DFT results

Calculations on C11H12N2OS [P-1] with r²SCAN+rVV10 yield a valence-band separation E_v1 − E_v2 of 0.04 eV.
Calculations on CsRb4K3F8 [R-3m] with r2SCAN yield a valence-band separation E_v1 − E_v2 of 0.00 eV.
Calculations on C20H20S4Sn [I-4] with r²SCAN+rVV10 yield a valence-band separation E_v1 − E_v2 of 0.08 eV.
Calculations on Li2ZrGeS4 [P2/m] with r2SCAN yield a valence-band separation E_v1 − E_v2 of 1.44 eV.
Calculations on NaAc5S8 [I-4] with r²SCAN+rVV10 yield a valence-band separation E_v1 − E_v2 of 0.00 eV.
Calculations on Rb2AgPS4 [P-1] with r²SCAN+rVV10 yield a valence-band separation E_v1 − E_v2 of 0.04 eV.
Calculations on anti-K2NiF4-type K4OBr2 with r²SCAN+rVV10 yield a valence-band separation E_v1 − E_v2 of 0.00 eV.
Calculations on C14H14N2O6Sn [C2/c] with r²SCAN+rVV10 yield a valence-band separation E_v1 − E_v2 of 0.00 eV.
With r²SCAN+rVV10, we obtain for Rb4La3YS8 [R-3m] a valence-band separation E_v1 − E_v2 of 0.00 eV.
With r²SCAN+rVV10, we obtain for C10H22O2Sn [P-1] a valence-band separation E_v1 − E_v2 of 1.21 eV.
Calculations on NaLi2InCl6 [R3] with r2SCAN yield a valence-band separation E_v1 − E_v2 of 0.00 eV.
With r²SCAN+rVV10, we obtain for CH6LiN5O5 [P21/c] a valence-band separation E_v1 − E_v2 of 0.00 eV.
Calculations on anti-PbCl2-type rubidium sulfide with r²SCAN+rVV10 yield a valence-band separation E_v1 − E_v2 of 0.02 eV.
With r2SCAN, we obtain for β-sodium gallate a valence-band separation E_v1 − E_v2 of 0.00 eV.
With r2SCAN, we obtain for KNa3Pa4O12 [Im-3] a valence-band separation E_v1 − E_v2 of 0.00 eV.
Calculations on KCu2IBr2 [P21/m] with r²SCAN+rVV10 yield a valence-band separation E_v1 − E_v2 of 0.07 eV.
With r2SCAN, we obtain for hafnium germanate [I41/a] a valence-band separation E_v1 − E_v2 of 0.00 eV.
Calculations on Ca3GeSi2O9 [P-1] with r2SCAN yield a valence-band separation E_v1 − E_v2 of 0.00 eV.
Calculations on iridium(III) sulfide [R-3c] with r2SCAN yield a valence-band separation E_v1 − E_v2 of 0.05 eV.
Calculations on Mg6HfS8 [Fm-3m] with r2SCAN yield a valence-band separation E_v1 − E_v2 of 0.00 eV.
With r2SCAN, we obtain for Sr2YGaS5 [Cmc21] a valence-band separation E_v1 − E_v2 of 0.00 eV.
Calculations on C11H13NO3 [P21] with r²SCAN+rVV10 yield a valence-band separation E_v1 − E_v2 of 0.03 eV.
Calculations on Rb2H2Cl3F [Fmm2] with r2SCAN yield a valence-band separation E_v1 − E_v2 of 0.31 eV.
With r2SCAN, we obtain for Na2YScO4 [P2/m] a valence-band separation E_v1 − E_v2 of 0.00 eV.
With r2SCAN, we obtain for CdGa2SeS3 [P1] a valence-band separation E_v1 − E_v2 of 0.01 eV.
Calculations on NaBaAgSnSe4 [I-4] with r²SCAN+rVV10 yield a valence-band separation E_v1 − E_v2 of 1.06 eV.
With r2SCAN, we obtain for BiCuW2O8 [P-1] a valence-band separation E_v1 − E_v2 of 0.52 eV.
With r2SCAN, we obtain for K2BaP2O7 [R32] a valence-band separation E_v1 − E_v2 of 0.01 eV.
Calculations on cesium carbonate [Pnma] with r2SCAN yield a valence-band separation E_v1 − E_v2 of 0.00 eV.
With r2SCAN, we obtain for AgNb(AsO4)2 [P-3m1] a valence-band separation E_v1 − E_v2 of 0.00 eV.
With r2SCAN, we obtain for Ba3ZnSb2O9 [P-3m1] a valence-band separation E_v1 − E_v2 of 0.00 eV.
Calculations on LiHfRhSn [F-43m] with r2SCAN yield a valence-band separation E_v1 − E_v2 of 0.31 eV.